DFT results

Calculations on sodium tetrahydroxozincate(II) (Na2Zn(OH)4) (P2_1/c) with r²SCAN, harmonic yield a r2SCAN phonon entropy Sph(298 K) of 197 J/(mol K), a DFT (r2SCAN) frequency of the lowest-lying period-doubling lattice mode (imaginary taken as negative) of 46 cm-1, a highest q = 0 phonon frequency from the analytic part of the r2SCAN dynamical matrix of 3751 cm-1, a phonon DOS centroid (r2SCAN) of 787 cm-1, an E_ZPE (r2SCAN) of 146.3 meV/atom and a wavenumber of the largest imaginary mode at the r²SCAN level (written as negative, 0 if absent) of 0 cm-1. Calculations on half-Heusler LiMgSb with r²SCAN+rVV10, harmonic yield a r2SCAN phonon entropy Sph(298 K) of 91.2 J/(mol K), a DFT (r2SCAN) frequency of the lowest-lying period-doubling lattice mode (imaginary taken as negative) of 60 cm-1, a highest q = 0 phonon frequency from the analytic part of the r2SCAN dynamical matrix of 284 cm-1, a phonon DOS centroid (r2SCAN) of 199 cm-1, an E_ZPE (r2SCAN) of 37.0 meV/atom and an upper edge divided by lower edge of the lowest-frequency gap in the r2SCAN phonon spectrum (set to 1 without a gap) of 1.5. With r²SCAN, harmonic, we obtain for AgHg3SbO6 (R-3c) a r2SCAN phonon entropy Sph(298 K) of 340 J/(mol K), a DFT (r2SCAN) frequency of the lowest-lying period-doubling lattice mode (imaginary taken as negative) of 20 cm-1, a highest q = 0 phonon frequency from the analytic part of the r2SCAN dynamical matrix of 677 cm-1, a phonon DOS centroid (r2SCAN) of 280 cm-1, an E_ZPE (r2SCAN) of 52.0 meV/atom and a wavenumber of the largest imaginary mode at the r²SCAN level (written as negative, 0 if absent) of 0 cm-1. Calculations on stannite Cu2HgGeS4 with r²SCAN, harmonic yield a r2SCAN phonon entropy Sph(298 K) of 270.4 J/(mol K), a DFT (r2SCAN) frequency of the lowest-lying period-doubling lattice mode (imaginary taken as negative) of 36 cm-1, a highest q = 0 phonon frequency from the analytic part of the r2SCAN dynamical matrix of 373 cm-1, a phonon DOS centroid (r2SCAN) of 192 cm-1, an E_ZPE (r2SCAN) of 35.7 meV/atom and a wavenumber of the largest imaginary mode at the r²SCAN level (written as negative, 0 if absent) of 0 cm-1. With r²SCAN+rVV10, harmonic, we obtain for Th3P4-type Nd3Te4 a r2SCAN phonon entropy Sph(298 K) of 331.8 J/(mol K), a DFT (r2SCAN) frequency of the lowest-lying period-doubling lattice mode (imaginary taken as negative) of 34 cm-1, a highest q = 0 phonon frequency from the analytic part of the r2SCAN dynamical matrix of 134 cm-1, a phonon DOS centroid (r2SCAN) of 92 cm-1, an E_ZPE (r2SCAN) of 17.1 meV/atom and an upper edge divided by lower edge of the lowest-frequency gap in the r2SCAN phonon spectrum (set to 1 without a gap) of 1.15.